DFT results

With r2SCAN+U, we obtain for WCrAlO$_{6}$ (No. 163) a bulk/shear modulus ratio of 1.68, a longitudinal wave velocity of 7.56 km s⁻¹, a transverse sound velocity of 4.36 km s⁻¹, a Debye sound velocity v$_{D}$ of 4.84 km s⁻¹, a Debye temp. of 670 K and a κ$_{ph}$,min of 2.0 W m-1 K-1.
Calculations on Cu$_{2}$Pt$_{3}$ (No. 166) with r2SCAN meta-GGA (remark: metallic, and in good metals electrons carry most of the heat) yield a bulk/shear modulus ratio of 2.95, a longitudinal wave velocity of 4.43 km s⁻¹, a transverse sound velocity of 2.14 km s⁻¹, a Debye sound velocity v$_{D}$ of 2.40 km s⁻¹, a Debye temp. of 297 K and a κ$_{ph}$,min of 0.84 W m-1 K-1.
With r2SCAN+rVV10, we obtain for Pb$_{3}$Na$_{2}$Br$_{8}$ (No. 12) a bulk/shear modulus ratio of 3.24, a longitudinal wave velocity of 2.32 km s⁻¹, a transverse sound velocity of 1.09 km s⁻¹, a Debye sound velocity v$_{D}$ of 1.22 km s⁻¹, a Debye temp. of 113 K and a κ$_{ph}$,min of 0.24 W m-1 K-1.
With r2SCAN meta-GGA, we obtain for Rh$_{4}$Ge$_{3}$As (No. 6) (remark: metallic, and in good metals electrons carry most of the heat) a bulk/shear modulus ratio of 2.22, a longitudinal wave velocity of 5.44 km s⁻¹, a transverse sound velocity of 2.89 km s⁻¹, a Debye sound velocity v$_{D}$ of 3.23 km s⁻¹, a Debye temp. of 388 K and a κ$_{ph}$,min of 1.0 W m-1 K-1.
Calculations on AgCu$_{4}$Hf (No. 216) with r2SCAN meta-GGA (remark: metallic, and in good metals electrons carry most of the heat) yield a bulk/shear modulus ratio of 2.17, a longitudinal wave velocity of 4.85 km s⁻¹, a transverse sound velocity of 2.59 km s⁻¹, a Debye sound velocity v$_{D}$ of 2.90 km s⁻¹, a Debye temp. of 360 K and a κ$_{ph}$,min of 0.97 W m-1 K-1.
Calculations on CdK$_{2}$Rb$_{2}$As$_{2}$ (No. 166) with r2SCAN+rVV10 yield a bulk/shear modulus ratio of 2.42, a longitudinal wave velocity of 2.88 km s⁻¹, a transverse sound velocity of 1.49 km s⁻¹, a Debye sound velocity v$_{D}$ of 1.67 km s⁻¹, a Debye temp. of 145 K and a κ$_{ph}$,min of 0.28 W m-1 K-1.
With r2SCAN meta-GGA, we obtain for La2Cu4AlSi3 (P-4m2) (remark: metallic, and in good metals electrons carry most of the heat) a bulk/shear modulus ratio of 1.62, a longitudinal wave velocity of 5.65 km s⁻¹, a transverse sound velocity of 3.29 km s⁻¹, a Debye sound velocity v$_{D}$ of 3.65 km s⁻¹, a Debye temp. of 420 K and a κ$_{ph}$,min of 1.0 W m-1 K-1.
With r2SCAN meta-GGA, we obtain for Mg4NiCu (P4/mcc) (remark: metallic, and in good metals electrons carry most of the heat) a bulk/shear modulus ratio of 2.07, a longitudinal wave velocity of 5.44 km s⁻¹, a transverse sound velocity of 2.95 km s⁻¹, a Debye sound velocity v$_{D}$ of 3.29 km s⁻¹, a Debye temp. of 379 K and a κ$_{ph}$,min of 0.94 W m-1 K-1.
With r2SCAN meta-GGA, we obtain for Na2W2O7 (Cmc21) a bulk/shear modulus ratio of 1.82, a longitudinal wave velocity of 4.91 km s⁻¹, a transverse sound velocity of 2.76 km s⁻¹, a Debye sound velocity v$_{D}$ of 3.07 km s⁻¹, a Debye temp. of 394 K and a κ$_{ph}$,min of 1.1 W m-1 K-1.
With r2SCAN meta-GGA, we obtain for GaY$_{3}$O (No. 63) (remark: metallic, and in good metals electrons carry most of the heat) a bulk/shear modulus ratio of 1.50, a longitudinal wave velocity of 5.39 km s⁻¹, a transverse sound velocity of 3.20 km s⁻¹, a Debye sound velocity v$_{D}$ of 3.55 km s⁻¹, a Debye temp. of 382 K and a κ$_{ph}$,min of 0.86 W m-1 K-1.
Calculations on Zr6Bi2As (P-62m) with r2SCAN meta-GGA (remark: metallic, and in good metals electrons carry most of the heat) yield a bulk/shear modulus ratio of 2.33, a longitudinal wave velocity of 4.55 km s⁻¹, a transverse sound velocity of 2.38 km s⁻¹, a Debye sound velocity v$_{D}$ of 2.66 km s⁻¹, a Debye temp. of 280 K and a κ$_{ph}$,min of 0.65 W m-1 K-1.
Calculations on YNb2O6 (C2/m) with r2SCAN meta-GGA (remark: metallic, and in good metals electrons carry most of the heat) yield a bulk/shear modulus ratio of 2.34, a longitudinal wave velocity of 6.48 km s⁻¹, a transverse sound velocity of 3.38 km s⁻¹, a Debye sound velocity v$_{D}$ of 3.78 km s⁻¹, a Debye temp. of 472 K and a κ$_{ph}$,min of 1.3 W m-1 K-1.
With r2SCAN meta-GGA, we obtain for Al$_{6}$AuLa$_{2}$Ge$_{4}$ (No. 166) (remark: metallic, and in good metals electrons carry most of the heat) a bulk/shear modulus ratio of 1.74, a longitudinal wave velocity of 5.15 km s⁻¹, a transverse sound velocity of 2.94 km s⁻¹, a Debye sound velocity v$_{D}$ of 3.26 km s⁻¹, a Debye temp. of 350 K and a κ$_{ph}$,min of 0.79 W m-1 K-1.
Calculations on PbCa$_{3}$ (No. 221) with r2SCAN meta-GGA (remark: metallic, and in good metals electrons carry most of the heat) yield a bulk/shear modulus ratio of 1.03, a longitudinal wave velocity of 4.00 km s⁻¹, a transverse sound velocity of 2.60 km s⁻¹, a Debye sound velocity v$_{D}$ of 2.85 km s⁻¹, a Debye temp. of 268 K and a κ$_{ph}$,min of 0.51 W m-1 K-1.
With r2SCAN meta-GGA, we obtain for TlNbO$_{8}$P$_{2}$ (No. 14) a bulk/shear modulus ratio of 1.38, a longitudinal wave velocity of 3.90 km s⁻¹, a transverse sound velocity of 2.37 km s⁻¹, a Debye sound velocity v$_{D}$ of 2.62 km s⁻¹, a Debye temp. of 314 K and a κ$_{ph}$,min of 0.78 W m-1 K-1.
With r2SCAN+rVV10, we obtain for CsHoS2 (P63/mmc) a bulk/shear modulus ratio of 1.67, a longitudinal wave velocity of 4.06 km s⁻¹, a transverse sound velocity of 2.34 km s⁻¹, a Debye sound velocity v$_{D}$ of 2.60 km s⁻¹, a Debye temp. of 254 K and a κ$_{ph}$,min of 0.53 W m-1 K-1.
Calculations on InPd$_{2}$Hf$_{2}$Sb (No. 122) with r2SCAN meta-GGA yield a bulk/shear modulus ratio of 2.19, a longitudinal wave velocity of 4.47 km s⁻¹, a transverse sound velocity of 2.38 km s⁻¹, a Debye sound velocity v$_{D}$ of 2.66 km s⁻¹, a Debye temp. of 287 K and a κ$_{ph}$,min of 0.67 W m-1 K-1.
Calculations on Al$_{3}$Ni$_{2}$Zr (No. 191) with r2SCAN meta-GGA (remark: metallic, and in good metals electrons carry most of the heat) yield a bulk/shear modulus ratio of 1.48, a longitudinal wave velocity of 7.15 km s⁻¹, a transverse sound velocity of 4.27 km s⁻¹, a Debye sound velocity v$_{D}$ of 4.72 km s⁻¹, a Debye temp. of 575 K and a κ$_{ph}$,min of 1.5 W m-1 K-1.
With r2SCAN meta-GGA, we obtain for AuEuAs (No. 194) (remark: metallic, and in good metals electrons carry most of the heat) a bulk/shear modulus ratio of 1.97, a longitudinal wave velocity of 3.37 km s⁻¹, a transverse sound velocity of 1.85 km s⁻¹, a Debye sound velocity v$_{D}$ of 2.06 km s⁻¹, a Debye temp. of 214 K and a κ$_{ph}$,min of 0.48 W m-1 K-1.
Calculations on AuRhLa$_{4}$ (No. 124) with r2SCAN meta-GGA (remark: metallic, and in good metals electrons carry most of the heat) yield a bulk/shear modulus ratio of 6.81, a longitudinal wave velocity of 2.72 km s⁻¹, a transverse sound velocity of 0.95 km s⁻¹, a Debye sound velocity v$_{D}$ of 1.09 km s⁻¹, a Debye temp. of 104 K and a κ$_{ph}$,min of 0.27 W m-1 K-1.
With r2SCAN meta-GGA, we obtain for Sc$_{6}$SiTe$_{5}$ (No. 12) (remark: metallic, and in good metals electrons carry most of the heat) a bulk/shear modulus ratio of 1.62, a longitudinal wave velocity of 4.57 km s⁻¹, a transverse sound velocity of 2.66 km s⁻¹, a Debye sound velocity v$_{D}$ of 2.95 km s⁻¹, a Debye temp. of 301 K and a κ$_{ph}$,min of 0.65 W m-1 K-1.
Calculations on Nb$_{6}$Si$_{5}$ (No. 72) with r2SCAN meta-GGA (remark: metallic, and in good metals electrons carry most of the heat) yield a bulk/shear modulus ratio of 1.70, a longitudinal wave velocity of 7.24 km s⁻¹, a transverse sound velocity of 4.16 km s⁻¹, a Debye sound velocity v$_{D}$ of 4.62 km s⁻¹, a Debye temp. of 549 K and a κ$_{ph}$,min of 1.4 W m-1 K-1.
With r2SCAN meta-GGA, we obtain for CaPtInSn (Amm2) (remark: metallic, and in good metals electrons carry most of the heat) a bulk/shear modulus ratio of 1.98, a longitudinal wave velocity of 3.86 km s⁻¹, a transverse sound velocity of 2.12 km s⁻¹, a Debye sound velocity v$_{D}$ of 2.37 km s⁻¹, a Debye temp. of 249 K and a κ$_{ph}$,min of 0.56 W m-1 K-1.
Calculations on PdZr$_{2}$Sc (No. 139) with r2SCAN meta-GGA (remark: metallic, and in good metals electrons carry most of the heat) yield a bulk/shear modulus ratio of 2.30, a longitudinal wave velocity of 4.86 km s⁻¹, a transverse sound velocity of 2.55 km s⁻¹, a Debye sound velocity v$_{D}$ of 2.85 km s⁻¹, a Debye temp. of 309 K and a κ$_{ph}$,min of 0.74 W m-1 K-1.
Calculations on C3H12NNaO8P2 (P-1) with r2SCAN+rVV10 yield a bulk/shear modulus ratio of 2.25, a longitudinal wave velocity of 5.18 km s⁻¹, a transverse sound velocity of 2.73 km s⁻¹, a Debye sound velocity v$_{D}$ of 3.06 km s⁻¹, a Debye temp. of 441 K and a κ$_{ph}$,min of 1.4 W m-1 K-1.
Calculations on SnScAuTe$_{3}$ (No. 11) with r2SCAN+rVV10 yield a bulk/shear modulus ratio of 2.69, a longitudinal wave velocity of 2.62 km s⁻¹, a transverse sound velocity of 1.31 km s⁻¹, a Debye sound velocity v$_{D}$ of 1.46 km s⁻¹, a Debye temp. of 144 K and a κ$_{ph}$,min of 0.32 W m-1 K-1.
Calculations on Rh$_{3}$ZrSc$_{2}$ (No. 123) with r2SCAN meta-GGA (remark: metallic, and in good metals electrons carry most of the heat) yield a bulk/shear modulus ratio of 6.15, a longitudinal wave velocity of 4.65 km s⁻¹, a transverse sound velocity of 1.70 km s⁻¹, a Debye sound velocity v$_{D}$ of 1.93 km s⁻¹, a Debye temp. of 223 K and a κ$_{ph}$,min of 0.68 W m-1 K-1.
Calculations on Ga$_{2}$ZnRh (No. 63) with r2SCAN meta-GGA (remark: metallic, and in good metals electrons carry most of the heat) yield a bulk/shear modulus ratio of 2.79, a longitudinal wave velocity of 4.50 km s⁻¹, a transverse sound velocity of 2.22 km s⁻¹, a Debye sound velocity v$_{D}$ of 2.49 km s⁻¹, a Debye temp. of 300 K and a κ$_{ph}$,min of 0.82 W m-1 K-1.
Calculations on Sc$_{2}$Cu$_{2}$Sr$_{3}$O$_{5}$S$_{2}$ (No. 139) with r2SCAN meta-GGA yield a bulk/shear modulus ratio of 2.02, a longitudinal wave velocity of 5.87 km s⁻¹, a transverse sound velocity of 3.21 km s⁻¹, a Debye sound velocity v$_{D}$ of 3.58 km s⁻¹, a Debye temp. of 429 K and a κ$_{ph}$,min of 1.1 W m-1 K-1.
Calculations on ordered Ta$_{0.5}$Nb$_{0.5}$W$_{2}$ (No. 12) with r2SCAN meta-GGA (remark: metallic, and in good metals electrons carry most of the heat) yield a bulk/shear modulus ratio of 2.18, a longitudinal wave velocity of 5.10 km s⁻¹, a transverse sound velocity of 2.72 km s⁻¹, a Debye sound velocity v$_{D}$ of 3.04 km s⁻¹, a Debye temp. of 355 K and a κ$_{ph}$,min of 0.90 W m-1 K-1.
Calculations on Ga$_{4}$Au$_{3}$NiY$_{2}$ (No. 115) with r2SCAN meta-GGA (remark: metallic, and in good metals electrons carry most of the heat) yield a bulk/shear modulus ratio of 3.61, a longitudinal wave velocity of 3.96 km s⁻¹, a transverse sound velocity of 1.78 km s⁻¹, a Debye sound velocity v$_{D}$ of 2.01 km s⁻¹, a Debye temp. of 225 K and a κ$_{ph}$,min of 0.59 W m-1 K-1.
With r2SCAN+rVV10, we obtain for ZnSr$_{2}$As$_{2}$ (No. 72) a bulk/shear modulus ratio of 1.76, a longitudinal wave velocity of 4.28 km s⁻¹, a transverse sound velocity of 2.43 km s⁻¹, a Debye sound velocity v$_{D}$ of 2.70 km s⁻¹, a Debye temp. of 270 K and a κ$_{ph}$,min of 0.57 W m-1 K-1.